When P-3m1 SrMg2Bi2(10-11) on P63mc BeO(11-20) is calculated with r2SCAN+rVV10 with HSE06 band edges, the valence offset (film less substrate) is 5.89 eV and the conduction offset (film less substrate) is -3.14 eV.
We ran the calculation of magnetocrystalline anisotropy (cubic symmetry alone, to second order) on Fe2AlGe [Fm-3m, #225] and found that its self-consistent anisotropy constant K in r2SCAN is 0.00 MJ/m³ and its self-consistent anisotropy energy per magnetic atom in r2SCAN is 0.000 meV.
We ran r2SCAN+rVV10 with HSE06 band edges on a S monovacancy in WS2 [P-6m2, #187] (Wyckoff position 2g (0, 0, 0.4), chemical potential limit giving the lowest defect formation energy) (remark: further charges may be stable) and found that its formation energy with Fermi level in mid gap is 1.92 eV.
We ran r2SCAN+rVV10 on BaNiPaSe4 [P21/m] and found that its states at the Fermi level per eV per atom of its element (Ba 5d) is 0.023, its states at the Fermi level per eV per atom of its element (Ni 3d) is 0.51, its states at the Fermi level per eV per atom of its element (Pa 6d) is 0.054, its states at the Fermi level per eV per atom of its element (Pa 5f) is 0.65 and its states at the Fermi level per eV per atom of its element (Se 4p) is 0.12.
When Cu(111) on HfC(001) (rock salt structure) is calculated with r2SCAN+rVV10, the work of separation is 2.44 J/m², the work of adhesion (at most twice the metal's surface energy) is 2.44 J/m², the contact angle is 72 degrees and the spacing is 2.15 Å.
When Hg2Mo2O7 [P-1] (at 300 K) is calculated with DFT (r2SCAN), the median free path (heat carriers) is 10 nm, the median speed (heat carriers) is 1.9 km/s and the median lifetime (heat carriers) is 7.2 ps.
We ran r2SCAN+rVV10 on C10H12O3N2 [P1] and found that its energy above hull is 319 meV/atom, its cohesive energy is 4.71 eV/atom and its density is 1.31 g/cm³.
We ran hybrid DFT (HSE06) on CdHg3ZnS5 [R3m, #160] (2 GPa) and found that its theoretical band gap is 0.97 eV.
We ran HSE06, as a correction to r2SCAN+rVV10 on the (110) surface of AgMgGaTe3 [C2221] (remark: about 0.4 eV more on a face of like energy) and found that its surface ionisation energy by HSE06 is 5.30 eV and its surface electron affinity by HSE06 at the most stable face is 3.36 eV.
When the MoSTe/phosphorene vdW heterojunction is calculated with r2SCAN+rVV10 with HSE06 band edges, the electron barrier from the lower sheet into the upper is 0.511 eV.
When C18H13BrN2O2 [Pc, #7] is calculated with r2SCAN+rVV10, the electron mass (normal to the bc plane) is 1.6 m_e, the electron mass (along b) is 4.1 m_e and the electron mass (along c) is 10 m_e.
When Sc3RhGaAl2Si2 [Amm2, #38] is calculated with DFT (r2SCAN), the unscreened plasma energy of free electrons is 2.83 eV, the lowest plasmon is 16.10 eV, the sunlight absorbed by an opaque piece is 50 %, the daylight through a 10 nm film is 23 %, the width of hyperbolic range is 0.00 eV and the mean interband ε2 from 800 to 2500 nm is 19.
When La2Sc2O4SeS [Amm2, #38] is calculated with DFT (r2SCAN) (remark: doubtful: the cell and its end members may not have kept one structure), the energy of mixing from LaScO2Se and LaScO2S in the Cmcm structure is 2.669 meV/atom.
When FeCo5Al4 [P4/mmm] (at 15 GPa) is calculated with PBEsol+DMFT, the largest lasting moment of a d shell in the paramagnet is 2.415 μB and the largest instantaneous moment of a d shell is 2.672 μB.
We ran HSE06+SOC on n-type conduction in Cu2CdSnSe2S2 [Fmm2, #42] and found that its highest power factor over relaxation time (with a coefficient of at least 100 microvolt per K, 900 K) is 6.8 ×10¹⁰ W/(m K² s).
When beta-Zn2(SeO3)Cl2 is calculated with r2SCAN+rVV10, the electrons per atom (filled shells, O 2p) is 5.0 and the band centre from the valence band top (filled shells, O 2p) is -3.10 eV.
We ran r2SCAN shifted to the HSE06 gap on SrZnO2 [Pna21, #33] and found that its refractive index at long wavelengths is 1.84, its electronic permittivity is 3.37, its refractive index at 589 nm is 1.88, its birefringence at long wavelengths is 0.056, its birefringence at 589 nm is 0.062 and its Abbe number is 26.
We ran hybrid DFT (HSE06) on Gd3NbO7 [Cmcm] and found that its theoretical band gap is 4.29 eV.
When AgCuAl2Te4 [I-4, #82] is calculated with GW (G₀W₀@HSE06), the theoretical band gap is 2.29 eV.
We ran DFT (r2SCAN) on NaMnSb [P4/nmm, #129] (T/K = 300) and found that its lattice thermal conductivity is 3.3 W/(m K), its isotopically pure lattice thermal conductivity is 3.3 W/(m K), its lattice thermal conductivity in 100 nm grains is 2.3 W/(m K), its lattice thermal diffusivity is 2.1 mm²/s, its isochoric heat capacity is 1.62 MJ/(m³ K) and its heat capacity weighted anharmonic linewidth percent of frequency is 1.6.
We ran DFT (r2SCAN) on Ag4ZnF6 [P4/mnc, #128] and found that its nearest neighbours (Zn–F) is 1.97 Å and its nearest neighbours (Ag–F) is 2.46 Å.
We ran DFT (r2SCAN) on Y2ZnGa [P4/mmm] and found that its electrons per atom (filled shells, Ga 4p) is 2.5 and its band centre from the Fermi level (filled shells, Ga 4p) is -1.89 eV.
We ran DFT (r2SCAN) on HfFeNi4 [F-43m, #216] and found that its nearest neighbours (Ni–Ni) is 2.34 Å, its nearest neighbours (Fe–Ni) is 2.77 Å and its nearest neighbours (Hf–Ni) is 2.77 Å.
We ran r2SCAN+rVV10 with HSE06 band edges on Te vacancy in HgCd3Te4 [P-43m] (in the growth that favours it most) (remark: further charges may be stable) and found that its formation energy with Fermi level in mid gap is 1.86 eV.